tetragonal SrAl4 (I4/mmm, No. 139)
functional: WC
remark: doubtful
density of electronic states g(E) within roughly 0.2 eV on either side of the Fermi level: 0.243 states/eV per atom

SrIn2Ge2As2 (R-3m)
functional: r2SCAN+rVV10
calculated density: 5.47 g/cm³
E_compound − E_competing phases: 23 meV/atom
cohesive energy Ec: 3.61 eV atom⁻¹
total DOS at the Fermi energy: 0.01 per eV per atom

trigonal NiS2O6F2 (P-3, No. 147)
functional: r2SCAN+U+rVV10
√⟨u_c²⟩ of Ni at 298 K: 0.116 angstrom
√⟨u_⊥c²⟩ of Ni at 298 K: 0.091 angstrom
√⟨u_c²⟩ of S at 298 K: 0.106 angstrom
√⟨u_⊥c²⟩ of S at 298 K: 0.095 angstrom
√⟨u_c²⟩ of O at 298 K: 0.143 angstrom
√⟨u_⊥c²⟩ of O at 298 K: 0.110 angstrom

monoclinic C26H36N2O10Zn (C2, No. 5)
functional: r2SCAN+rVV10
distance to the convex hull: 132 meV/atom
cohesive energy Ec: 4.71 eV atom⁻¹
calculated density: 1.48 g/cm³

Cmc21 Zn2PN3(100) covered by Fm-3m Pt(111)
functional: r2SCAN+rVV10
shortest nearest-neighbor distance across the interface: 2.18 angstrom
interface dipole potential: 1.64 eV

monoclinic Li9BaPd3 (C2/m, No. 12)
functional: r2SCAN
shear modulus μ: 12 GPa
Young's modulus (Y): 32 GPa

tetragonal Ba2IrN (I-42d, No. 122)
functional: HSE06
theoretical energy band gap: 0.0 eV

tetragonal Cu2AgAu9 (P4/mmm, No. 123)
functional: r2SCAN
formation energy from the elements: 0.0 eV atom⁻¹

monoclinic YAgMgTe3 (P21/m, No. 11)
functional: r2SCAN+SOC
remark: The undoped crystal's own electrons and holes change the coefficient by 10 μV/K or more up to 10¹⁸ per cm³ at 600 K and up to 10¹⁹ at 900 K, and the second set's often at heavier doping and lower temperature too. Those values, of which some even have their sign reversed, hang on the gap, and on giving electrons and holes the same relaxation time. r2SCAN usually makes a gap too narrow. HSE06 gives these bands a gap of 0.89 eV
σ/τ at zero doping and T = 300 K: 1.2e-05 ×10¹⁸ per Ω m s
σ/τ at zero doping and T = 600 K: 0.012 ×10¹⁸ per Ω m s
σ/τ at zero doping and T = 900 K: 0.16 ×10¹⁸ per Ω m s

orthorhombic Fr2PtSb (Amm2, No. 38)
functional: r2SCAN+rVV10
magnetic moment per atom: 0.0 μB per atom

rhombohedral Sc3O3(AsO4) (R3m, No. 160)
functional: r2SCAN
electron DOS effective mass: 6.3 m0
CB effective density of states at room temperature: 4e+20 cm^-3
energy separation to the next conduction band: 0.54 eV
hole effective mass: 3.4 m0
density-of-states mass md* for holes: 11 m0
valence-band effective DOS at room temperature: 8.8e+20 cm^-3

hexagonal HfPdAs (P-62m, No. 189)
functional: r2SCAN
average QTAIM charge of Hf: 1.62 e
average QTAIM charge of Pd: -0.62 e
average QTAIM charge of As: -1.00 e

tetragonal AgCuHgSiS4 (I-4, No. 82)
functional: PET-OMat-S (machine-learned potential)
lowest zone-center optical phonon frequency (negative if imaginary): 33.66 1/cm
direction-averaged lattice contribution to the thermal conductivity at room temperature: 0.806 W/m-K
in-plane (⊥ c) lattice thermal conductivity at room temperature: 0.904 W/m-K
κL along the c axis at room temperature: 0.612 W/m-K
κl,avg (300 K, no isotope scattering): 0.808 W/m-K

monoclinic Bi2Te3 (C2/m, No. 12), fluorine substitutional on tellurium, 4i, frac. coords. 0.43 0 0.14, growth conditions minimizing the defect's E_form
functional: r2SCAN+rVV10 with HSE06 band edges
formation energy (EF = Eg/2): 0.73 eV

orthorhombic Ni2PdSn (Cmcm, No. 63)
functional: rSCAN
remark: doubtful: it includes the strain energy of another functional's geometry
formation energy from the elements: -0.2 eV atom⁻¹

orthorhombic Sr2MgAg (Amm2, No. 38)
functional: r2SCAN
volume: 36 A^3/atom

monoclinic KAu(SO4)2 (C2/c, No. 15)
functional: r2SCAN
high-frequency dielectric constant: 3.19
ionic contribution to the dielectric constant: 2.77
refractive index n: 1.79
n_max − n_min: 0.502
optical reflectivity at photon energies below Eg: 0.080
electronic polarizability: 17.0 Å³ per formula unit

orthorhombic CaNiIn2 (Cmcm, No. 63)
functional: r2SCAN
root-mean-square displacement of Ca along one axis at 298 K: 0.104 angstrom
root-mean-square displacement of Ni along one axis at 298 K: 0.094 angstrom
root-mean-square displacement of In along one axis at 298 K: 0.094 angstrom

tetragonal Ba2PdPt4Ga3 (P-4m2, No. 115)
functional: r2SCAN
Drude plasma energy ħΩ_p: 3.97 eV
RMS Fermi velocity: 5.53 ×10⁵ m/s
figure of merit ρ0λ: 18.6 ×10⁻¹⁶ Ω m²
ωp,min: 2.07 eV
maximum plasma frequency: 4.63 eV
ρ × λ (best axis): 14.1 ×10⁻¹⁶ Ω m²

hexagonal LaAu3(CN)6·3H2O (P63/mcm, No. 193)
functional: r2SCAN+rVV10 shifted to the HSE06 gap
theoretical onset–gap separation (E_onset − E_gap): 0.00 eV
photon energy at which the direct absorption coefficient reaches 10 μm⁻¹: 2.47 eV
direct absorption coefficient at 589 nm: 0.00 per μm
η_max of an ideal 0.5 μm thick solar cell (direct transitions only): 15.5 %

rhombohedral KInH (R-3m, No. 166)
functional: r2SCAN+rVV10
DOS at the Fermi level: 0.013 per eV per atom

tetragonal BaU2O7 (I41/amd, No. 141), holes
functional: HSE06+SOC
remark: The holes are so heavy that they may hop rather than move in bands, which the calculation assumes
thermopower at 900 K for a doping level of 1e+18 cm⁻³: 857 μV/K
thermopower at 900 K for a doping level of 1e+19 cm⁻³: 658 μV/K
thermopower at 900 K for a doping level of 1e+20 cm⁻³: 460 μV/K
thermopower at 900 K for a doping level of 1e+21 cm⁻³: 259 μV/K

monoclinic MgNiFe4O8 (C2/m, No. 12)
functional: r2SCAN+U
nearest-neighbour Fe–O distance: 1.88 angstrom
nearest-neighbour Mg–O distance: 2.06 angstrom
nearest-neighbour Ni–O distance: 2.06 angstrom

orthorhombic HfO2 (Pca21, No. 29), argon interstitial defect
functional: DD-RSH-CAM
remark: further charges may be stable
trap level Et − Ev (0/2−): 5.77 eV
trap depth Ec − Et (0/2−): 1.42 eV